DFT results

## Cs₂Li₂HfSe₄ [C222]
DFT (PBEsol) results
unit cell volume: 552.0 Å³
number of atoms in the cell: 18

## ScSnSbTe₄ [R3m]
rVV10 results
unit cell volume (hexagonal axes, Z = 3): 686.1 Å³

## antiperovskite Li₃SeH
DFT (LDA) results
unit cell volume: 57.55 Å³
number of formula units Z: 1

## Ta₃WMo₂ [Cmmm]
DFT (r2SCAN) results
cell volume: 200.5 Å³
number of formula units Z: 2
volume per atom: 16.71 Å³

## In₃PAs₂ [C222₁]
GFN1-xTB (tight binding) results
cell volume (Z = 4): 660.3 Å³
volume per atom: 27.51 Å³

## GeSi₇ [R3]
GFN1-xTB (tight binding) results
unit cell volume (hexagonal axes, 24 atoms): 491.5 Å³
volume per atom: 20.48 Å³

## Ga₂TeSe [P-6m2]
PBEsol+D3 results
unit cell volume (8 atoms): 212.6 Å³

## PdTl2Br6 [Fm-3m]
SevenNet-l3i5 (machine-learned potential) results
cell volume V: 1133 Å³
number of formula units Z: 4

## wurtzite aluminum arsenide [P6₃mc]
DFT (PBEsol) results
volume of the conventional unit cell (Z = 2): 91.58 Å³

## Si2GeC [Cm]
DFT (r2SCAN) results
unit cell volume: 254.4 Å³
number of atoms in the cell: 16
volume per atom: 15.90 Å³

## Sc₃Ni₂Cu [P-3m1]
DFT (r2SCAN) results
conventional cell volume (Z = 2): 192.2 Å³

## InGaAsP [Pmm2]
PET-MAD-S 1.6 (machine-learned potential) results
conventional cell volume: 96.82 Å³
number of atoms in the cell: 4

## CSi₅ [I-4m2]
GFN1-xTB (tight binding) results
volume of the conventional unit cell: 214.4 Å³
number of formula units Z: 2

## MgZn5S2Te4 [Cm]
hybrid DFT (HSE06) results
volume of the unit cell: 631.1 Å³
number of atoms in the cell: 24
volume per atom: 26.30 Å³

## TlHg₃O₂F₃ [C2/c]
r2SCAN+rVV10 results
volume of the conventional unit cell (36 atoms): 592.2 Å³

## LaMgCu₂ [P6₃/mmc]
DFT (PBE) results
unit cell volume (Z = 2): 168.7 Å³
volume per atom: 21.09 Å³

## MgTi35 [P-6m2]
DFT (LDA) results
unit cell volume (Z = 1): 582.1 Å³

## NaSc₃HgSb₃As [R3m]
PET-OMat-S (machine-learned potential) results
conventional cell volume (hexagonal axes, Z = 3): 866.7 Å³

## ZrNbS₃ [Cm]
r2SCAN+rVV10 results
cell volume V: 378.2 Å³
number of atoms in the cell: 20
volume per atom: 18.91 Å³

## TiMoS3Se [P3m1]
r2SCAN+D3(BJ) results
unit cell volume: 114.5 Å³
number of atoms in the cell: 6
volume per atom: 19.09 Å³

## GaAlSeS [P3m1]
HSE06+D3(BJ) results
volume of the conventional unit cell: 89.06 Å³
number of atoms in the cell: 4

## Li2SiO3 [Cmc21]
revPBE+D3 results
unit cell volume: 230.9 Å³
number of atoms in the cell: 24

## stannite BeCu₂SnSe₄
hybrid DFT (HSE06) results
conventional cell volume (16 atoms): 346.6 Å³

## LaIr [C2/m]
mBEEF results
volume of the unit cell (Z = 4): 244.4 Å³

## Li₂Mn₃TaO₈ [R-3m]
PBE+U results
cell volume (hexagonal axes, Z = 3): 477.1 Å³
volume per atom: 11.36 Å³

## AgPb₄ [Ccce]
PBE+D3(BJ) results
unit cell volume (20 atoms): 579.2 Å³

## WVSi₂ [P-6m2]
PET-OMAD-S (machine-learned potential) results
conventional cell volume (4 atoms): 55.26 Å³

## SiO₂ (silica) [P6₂22]
DFT (PBEsol) results
unit cell volume: 126.2 Å³
number of atoms in the cell: 9
volume per atom: 14.02 Å³

## Sc₈RuPtPd₄Zn₂ [C2/m]
DFT (r2SCAN) results
unit-cell volume (Z = 2): 569.1 Å³

## Pd₂Zn [P2/m]
DFT (r2SCAN) results
cell volume (6 atoms): 85.74 Å³

## Y₃AlN₄ [R3m]
WC results
unit cell volume (hexagonal axes, 24 atoms): 387.5 Å³
volume per atom: 16.14 Å³

## CrSi2-type WAl₂
DFT (r2SCAN) results
unit-cell volume: 136.7 Å³
number of atoms in the cell: 9